trigonal CaCd₂P₂ (101̄1)/tetragonal AgAlSe₂ (110) stack, fit 2 by r2SCAN+rVV10 -> work of separation 0.508 J/m^2, minimum atom–atom distance between film and substrate 2.41 Å, interfacial dipole -1.23 eV
tetragonal SrNb₄O₆ (001)/monoclinic TiS₃ (001) stack by r2SCAN+rVV10 (remark: this method failed a lab check: work of separation) -> work of separation 1.32 J/m^2
P42/nmc HfO2(101) on Cmce LaOS(110) by r2SCAN+rVV10 -> work of separation 0.849 J/m^2, minimum atom–atom distance between film and substrate 2.44 Å, interfacial dipole 0.611 eV
I-42d CuAlTe2(110) on I-42d CuGaTe2(110), fit 3 by r2SCAN+rVV10 -> work of separation 0.36 J/m^2, d_min across the interface 2.32 Å, interfacial dipole 0.03 eV